Calculated properties

Formula, Symmetry, Method, Result
indium gallium antimonide (InGaSb2), P3m1, PBE, conventional cell volume 133.0 Å³; number of formula units Z 1; volume per atom 33.26 Å³
magnesium palladium antimonide (Mg2Pd8Sb), C2/m, r2SCAN, conventional cell volume 344.7 Å³; number of atoms in the cell 22
intermetallic Nb2WCu2Al4, Cm, PBEsol, conventional cell volume (18 atoms) 267.1 Å³
wurtzite-kesterite Cu2ZnGeO4, -, HSE06, conventional cell volume 193.4 Å³; number of formula units Z 2
Mg5S3Se2, R3m, r2SCAN, conventional cell volume (hexagonal axes) 719.2 Å³; number of formula units Z 3
strontium aluminum oxide (Sr6Al2O), Fm-3m, vdW-DF, conventional cell volume 1216 Å³; number of formula units Z 4; volume per atom 33.77 Å³
RbKPtI6, F-43m, PW91, conventional cell volume 1506 Å³; number of formula units Z 4
PtSbTe, Pmn21, r2SCAN+SOC, conventional cell volume (6 atoms) 150.5 Å³
BaCaZn2Cd2, P-3m1, r2SCAN, conventional cell volume (6 atoms) 163.8 Å³
intermetallic Ag2InGa, P4/mmm, r2SCAN, conventional cell volume 75.18 Å³; number of formula units Z 1
Hf4ZrAl3C7, P3m1, r2SCAN, conventional cell volume 182.2 Å³; number of atoms in the cell 15; volume per atom 12.15 Å³
B2 ZrIr, -, MS2, conventional cell volume (2 atoms) 35.18 Å³